DFT results

r2SCAN run on LaNiCu2Ga in Imm2 finished: compression modulus = 98 GPa
r2SCAN+rVV10 run on AlSb3 in P6_3mc finished: compression modulus = 16 GPa